Simulation summary

When NiRh5Zn4 in P4/mmm, no. 123 is calculated with r²SCAN, the energy above hull is 19 meV/atom, the cohesive energy is 4.10 eV/atom, the states at Fermi level is 0.53 per eV per atom, the unenhanced Sommerfeld coefficient is 12.5 mJ/(mol K²) and the density is 10.53 g/cm³.

We ran r²SCAN on SrPdP2 in Cmcm, no. 63 and found that its energy above hull is 69 meV/atom, its cohesive energy is 4.04 eV/atom, its states at Fermi level is 0.30 per eV per atom, its unenhanced Sommerfeld coefficient is 2.84 mJ/(mol K²) and its density is 5.40 g/cm³.

We ran r²SCAN on Ti6OS2 in C2/m, no. 12 and found that its energy above hull is 63 meV/atom, its cohesive energy is 5.50 eV/atom, its states at Fermi level is 0.44 per eV per atom, its unenhanced Sommerfeld coefficient is 9.36 mJ/(mol K²) and its density is 5.00 g/cm³.

When TaNiGe in Pnma, no. 62 is calculated with r²SCAN, the energy above hull is 0.0 meV/atom, the cohesive energy is 5.95 eV/atom, the states at Fermi level is 0.45 per eV per atom, the unenhanced Sommerfeld coefficient is 3.18 mJ/(mol K²), the density is 12.37 g/cm³ and the formation energy with spin-orbit coupling is -0.449 eV/atom.